crystal  space group  case  theory  result
Fe3Co4  -  (001) film, about 10 Å thick ({100} on the underlying cubic axes), with Pd for the outermost Co  PBEsol  work function 5.0 eV
Y₅Si₃ deposited on Si(111), with Sb segregation  -  -  r2SCAN  interface energy E_int 0.01 J/m^2
CsNa2SbO4  I-42m  -  r2SCAN  frequency of the lowest Γ-point optical mode (negative values denote imaginary frequencies) 87.49 cm^-1; average electronic part of the relative permittivity 2.795; orientationally averaged refractive index in the long-wavelength limit 1.672; birefringence (ne − no) 0.013
HfTaN(001)  No. 129  top layer N, then Hf  r2SCAN  half the trace of the surface stress tensor (tensile positive) 5.0 N/m